MoReTe4 (P-6m2, no. 187) / rev-vdW-DF2 / conventional cell volume: 152.9 Å³ / number of formula units Z: 1 / volume per atom: 25.49 Å³
AlGa2InO6 (R3, no. 146) / GGA-PBEsol / conventional cell volume (hexagonal axes): 302.2 Å³ / number of formula units Z: 3 / volume per atom: 10.07 Å³
Nb2O9Sr4 (P-3m1, no. 164) / MACE-MPA-0 (machine-learned potential) / conventional cell volume: 240.1 Å³ / number of formula units Z: 1
Ag2Ca2In3 (C2/m, no. 12) / r²SCAN / conventional cell volume: 345.0 Å³ / number of atoms in the cell: 14 / volume per atom: 24.64 Å³
Mg4Zr4Pd7Pt (Cm) / GGA-PBEsol / conventional cell volume: 560.9 Å³ / number of formula units Z: 2
Zn3Be3Se5Te (P3m1) / PET-OMAD-S (machine-learned potential) / conventional cell volume (12 atoms): 245.7 Å³
Cl6CrLiMn (P312, no. 149) / r²SCAN / conventional cell volume: 193.1 Å³ / number of formula units Z: 1
Mo4O5 (I4/m, no. 87) / GGA-PBE (remark: doubtful: the cell's symmetry or starting geometry may have kept it from a lower structure) / conventional cell volume (18 atoms): 200.2 Å³
AuInF5 (P4/n) / HSE06+D3(BJ) / conventional cell volume: 222.5 Å³ / number of atoms in the cell: 14
Co3Ni2Be4P (Cmmm) / r²SCAN / conventional cell volume: 177.2 Å³ / number of formula units Z: 2 / volume per atom: 8.860 Å³
AtHg (F-43m, no. 216) / r²SCAN / conventional cell volume (Z = 4): 395.3 Å³ / volume per atom: 49.41 Å³
rutile vanadium dioxide (P42/mnm, no. 136) / RPBE / conventional cell volume: 61.33 Å³ / number of atoms in the cell: 6